| Formula | Space group | Theory | Result |
|---|---|---|---|
| perovskite CoInO3 | Pnma | r2SCAN+U | first-neighbor distance r(Co–O) 1.92 Å; first-neighbor distance r(In–O) 2.13 Å |
| PmHoO2Te | P21/m | r2SCAN meta-GGA | first-neighbor distance r(Ho–O) 2.19 Å; first-neighbor distance r(Pm–O) 2.31 Å; first-neighbor distance r(Ho–Te) 3.17 Å |
| Ca2CuIrO6 (calcium copper iridium oxide) | P-1 | r2SCAN+U | first-neighbor distance r(Ir–O) 1.91 Å; first-neighbor distance r(Cu–O) 1.94 Å; first-neighbor distance r(Ca–O) 2.30 Å |
| Ca-La-Co compound CaLa8Co4 | C2/m | r2SCAN meta-GGA | first-neighbor distance r(La–Co) 2.65 Å; nearest-neighbour Ca–Ca distance 4.05 Å |
| La2Co3RuSi4 (lanthanum cobalt ruthenium silicide) | P-4m2 | r2SCAN meta-GGA | first-neighbor distance r(Co–Si) 2.29 Å; first-neighbor distance r(Ru–Si) 2.33 Å; first-neighbor distance r(La–Co) 3.18 Å |
| C15H13ClN2O3 | P-1 | r2SCAN+rVV10 | first-neighbor distance r(C–Cl) 1.74 Å |
| C5H8N2O4S | P21/c | r2SCAN+rVV10 | first-neighbor distance r(H–N) 1.02 Å; first-neighbor distance r(H–O) 1.02 Å; first-neighbor distance r(C–H) 1.08 Å; first-neighbor distance r(C–N) 1.33 Å; first-neighbor distance r(O–S) 1.45 Å |
| Ba2AgIn | P4/mmm | r2SCAN meta-GGA | first-neighbor distance r(Ba–Ag) 3.57 Å; first-neighbor distance r(Ba–In) 3.67 Å |
| ZnPt2Se3 (zinc platinum selenide) | P-3m1 | r2SCAN meta-GGA | first-neighbor distance r(Pt–Se) 2.46 Å; first-neighbor distance r(Zn–Pt) 2.68 Å |
| Ni-Cu compound Ni2Cu | Cmcm | r2SCAN meta-GGA | nearest-neighbour Ni–Ni distance 2.45 Å; first-neighbor distance r(Ni–Cu) 2.47 Å |
| Sc3Br7Cl | Cm | r2SCAN+rVV10 | first-neighbor distance r(Sc–Cl) 2.60 Å; first-neighbor distance r(Sc–Br) 2.64 Å |
| Hf2FeRu | P4/mmm | r2SCAN meta-GGA | first-neighbor distance r(Hf–Fe) 2.76 Å; first-neighbor distance r(Hf–Ru) 2.76 Å |
| FrCuS3 | C2/c | r2SCAN+rVV10 | nearest-neighbour S–S distance 2.10 Å; first-neighbor distance r(Cu–S) 2.28 Å; first-neighbor distance r(Fr–S) 3.54 Å |
| Sr-Au-In compound SrAu3In6 | P21/m | r2SCAN meta-GGA | first-neighbor distance r(Au–In) 2.76 Å; first-neighbor distance r(Sr–In) 3.33 Å |
| CsRb3In2Br6 (cesium rubidium indium bromide) | C2/m | r2SCAN+rVV10 | first-neighbor distance r(In–Br) 3.27 Å; first-neighbor distance r(Rb–Br) 3.33 Å; first-neighbor distance r(Cs–Br) 3.50 Å |
| MgNi4Sb (magnesium nickel antimonide) | F-43m | r2SCAN meta-GGA | nearest-neighbour Ni–Ni distance 2.40 Å; first-neighbor distance r(Mg–Ni) 2.82 Å; first-neighbor distance r(Ni–Sb) 2.82 Å |
| Ag3UCl8 (silver uranium chloride) | C222 | r2SCAN+U | first-neighbor distance r(Ag–Cl) 2.44 Å; first-neighbor distance r(U–Cl) 2.48 Å |
| Mg-Ag-Au compound Mg6AgAu | P-6m2 | r2SCAN meta-GGA | nearest-neighbour Mg–Mg distance 2.94 Å; first-neighbor distance r(Mg–Ag) 2.95 Å; first-neighbor distance r(Mg–Au) 2.95 Å |
| CaAg2TiF8 | P2/m | r2SCAN meta-GGA | first-neighbor distance r(Ti–F) 1.86 Å; first-neighbor distance r(Ca–F) 2.17 Å; first-neighbor distance r(Ag–F) 2.34 Å |
| Rb2KNpF6 (rubidium potassium neptunium fluoride) | P21/c | r2SCAN meta-GGA | first-neighbor distance r(Np–F) 2.31 Å; first-neighbor distance r(K–F) 2.60 Å; first-neighbor distance r(Rb–F) 2.80 Å |
| AcMo(BO3)2 | R-3 | r2SCAN+U | first-neighbor distance r(B–O) 1.38 Å; first-neighbor distance r(Mo–O) 2.13 Å; first-neighbor distance r(Ac–O) 2.55 Å |
| RbCdRhF6 (rubidium cadmium rhodium fluoride) | Imma | r2SCAN meta-GGA | first-neighbor distance r(Rh–F) 1.97 Å; first-neighbor distance r(Cd–F) 2.18 Å; first-neighbor distance r(Rb–F) 2.99 Å |
| SrZn3Ge2 (strontium zinc germanide) | C2/m | r2SCAN meta-GGA | first-neighbor distance r(Zn–Ge) 2.49 Å; first-neighbor distance r(Sr–Ge) 3.23 Å |
| Ti2GeSi | Amm2 | r2SCAN meta-GGA | first-neighbor distance r(Ge–Si) 2.46 Å; first-neighbor distance r(Ti–Si) 2.53 Å; first-neighbor distance r(Ti–Ge) 2.57 Å |